ordered NiGa0.2Al0.8 [P4/mmm] by r2SCAN => hull distance 6 meV atom⁻¹, E_coh 4.66 eV/atom, electronic DOS g(EF) 0.40 per eV per atom, bare electronic specific heat coefficient γ 1.88 mJ/(mol K²), crystallographic density Dx 6.65 g cm⁻³
Ba2FeHfO6 [Fm-3m] by r2SCAN+U => hull distance 55 meV atom⁻¹, electronic DOS g(EF) 0.14 per eV per atom, bare electronic specific heat coefficient γ 3.3 mJ/(mol K²), crystallographic density Dx 7.47 g cm⁻³, energy of formation including the spin-orbit interaction -2.919 eV/atom
FeRh3Ir6 [P21/m] by r2SCAN => hull distance 30 meV atom⁻¹, E_coh 6.41 eV/atom, electronic DOS g(EF) 0.95 per eV per atom, bare electronic specific heat coefficient γ 22.4 mJ/(mol K²), crystallographic density Dx 18.17 g cm⁻³, energy of formation including the spin-orbit interaction -0.048 eV/atom
Y3Mg3ZnAl2 [P-62m] by r2SCAN => hull distance 0.0 meV atom⁻¹, E_coh 3.27 eV/atom, electronic DOS g(EF) 0.47 per eV per atom, bare electronic specific heat coefficient γ 9.90 mJ/(mol K²), crystallographic density Dx 3.64 g cm⁻³